{"formula": "Au7Ag6", "sg": "R-3m", "xc": "EAM (force field)", "unit cell volume (hexagonal axes) [Å³]": 694.5, "number of formula units Z": 3, "volume per atom [Å³]": 17.81}
{"formula": "TlSrCl3", "sg": "Pnma", "xc": "DFT (r2SCAN)", "unit cell volume (Z = 4) [Å³]": 645.0, "volume per atom [Å³]": 32.25}
{"formula": "V4InC2As", "sg": "P-6m2", "xc": "PET-OMAD-S (machine-learned potential)", "unit cell volume (8 atoms) [Å³]": 98.18}
{"formula": "ScSi2NbO8", "sg": "I-4m2", "xc": "DFT-PBE", "unit cell volume [Å³]": 255.6, "number of atoms in the cell": 24}
{"formula": "Na2SnTeO6", "sg": "R-3", "xc": "DFT-PBE", "unit cell volume (hexagonal axes) [Å³]": 359.2, "number of atoms in the cell": 30, "volume per atom [Å³]": 11.97}
{"formula": "LuSiO", "sg": "R-3m", "xc": "DFT (r2SCAN)", "unit cell volume (hexagonal axes) [Å³]": 291.8, "number of atoms in the cell": 18}
{"formula": "Sc4O4Te3", "sg": "Amm2", "xc": "r²SCAN+rVV10", "unit cell volume (22 atoms) [Å³]": 384.8}
{"formula": "La2Ir3PtSi4", "sg": "P-4m2", "xc": "DFT (r2SCAN)", "unit cell volume [Å³]": 177.5, "number of atoms in the cell": 10, "volume per atom [Å³]": 17.75}